Calculated properties

MgRh2CuB (magnesium rhodium copper boride) in #123 by SevenNet-l3i5 (machine-learned potential) → unit-cell volume 66.96 Å³, number of formula units Z 1
YNiAl in P$\bar{6}$2m by r²SCAN → unit-cell volume (Z = 3) 162.5 Å³
RbZn$_{4}$AsP$_{2}$ in R$\bar{3}$m by r²SCAN → unit-cell volume (hexagonal axes) 511.0 Å³, number of atoms in the cell 24, volume per atom 21.29 Å³
CdZnS$_{2}$ in Pmn2$_{1}$ by PET-OMat-S (machine-learned potential) → unit-cell volume 183.8 Å³, number of formula units Z 2